## Ag8SeS3 in Pm-3m
AM05 results
volume of the conventional unit cell: 238.5 Å³
number of atoms in the cell: 12

## Si9C in R3m
DFT (PBEsol) results
volume of the unit cell (hexagonal axes): 542.0 Å³
number of formula units Z: 3
volume per atom: 18.07 Å³

## TiTaSiGe in Pmm2
DFT (PBEsol) results
unit cell volume (Z = 2): 124.0 Å³

## Pb4TeSe3 in Pm-3m
DFT (PBE) results
volume of the unit cell: 251.9 Å³
number of formula units Z: 1

## K4NiP2S8 in P-1
DFT (PBEsol) results
unit cell volume (Z = 1): 380.5 Å³
volume per atom: 25.36 Å³

## Cu2HgSiTeS3 in Cm
HSE06 hybrid DFT results
volume of the conventional unit cell (16 atoms): 344.3 Å³

## w-BN
r2SCAN meta-GGA results
volume of the conventional unit cell: 23.65 Å³
number of atoms in the cell: 4

## LaAu2Pt3 in Cmmm
BEEF-vdW results
unit cell volume (12 atoms): 245.9 Å³
volume per atom: 20.49 Å³

## HfAu4 in I4/m
PET-OMat-S (machine-learned potential) results
cell volume: 181.3 Å³
number of atoms in the cell: 10

## MgZnO2 in P3m1
DFT (PBEsol) results
cell volume V: 94.67 Å³
number of formula units Z: 2
volume per atom: 11.83 Å³

## Mg3Nb6O11 in P-3m1
r2SCAN meta-GGA results
unit cell volume (Z = 1): 236.2 Å³

## RbYCdN2 in P-4m2
DFT-LDA results
unit-cell volume: 110.7 Å³
number of atoms in the cell: 5

## Li2V12O29 in C2/m
r2SCAN+U results
cell volume V (Z = 2): 1002 Å³

## NdZnPO in R-3m
DFT (PBEsol) results
volume of the conventional unit cell (hexagonal axes): 401.7 Å³
number of formula units Z: 6

## YHfP2 in C2/m
HSE06 hybrid DFT results
cell volume V: 159.2 Å³
number of formula units Z: 2

## FeN in Fm-3m
r2SCAN meta-GGA results
unit cell volume: 75.28 Å³
number of atoms in the cell: 8
volume per atom: 9.410 Å³

## Li2NaZnF6 in Fm-3m
r2SCAN meta-GGA results
unit cell volume (40 atoms): 517.1 Å³

## HgIn2Se4 in I-4
DFT (PBEsol) results
cell volume (Z = 2): 394.5 Å³

## Zr5N4 in P-3m1
r2SCAN+D4 results
volume of the conventional unit cell: 120.4 Å³
number of atoms in the cell: 9

## VZn3 in Pm-3m
PET-OMAD-S (machine-learned potential) results
conventional cell volume (Z = 1): 53.13 Å³

## tolovkite (IrSbS) in P213
r2SCAN+rVV10 results
volume of the unit cell: 221.8 Å³
number of formula units Z: 4

## CrB-type CaSi in Cmcm
r2SCAN meta-GGA results
volume of the conventional unit cell (Z = 4): 189.6 Å³

## BaAu3Ge in P4mm
r2SCAN meta-GGA results
cell volume: 117.8 Å³
number of atoms in the cell: 5
volume per atom: 23.57 Å³

## In2GaAlO6 in R3
DFT (PBEsol) results
cell volume V (hexagonal axes): 319.4 Å³
number of formula units Z: 3